Within DFT-r2SCAN, tetragonal Y₂Sc₂O [P4/mmm, #123] is found to have a highest phonon energy ħω_max of 61 meV.
Within DFT-r2SCAN, hexagonal Mg₃Ir [P6₃cm, #185] is found to have a highest phonon energy ħω_max of 43 meV.
Within DFT-r2SCAN, monoclinic Sc₅GeS₅ [C2/m, #12] is found to have a highest phonon energy ħω_max of 41 meV.
LaRhSn [P-62m] was studied in PBEsol with spin–orbit coupling, where its highest phonon energy ħω_max equals 24 meV.
Within DFT-r2SCAN, orthorhombic NdNiSn [Pnma, #62] is found to have a highest phonon energy ħω_max of 23 meV.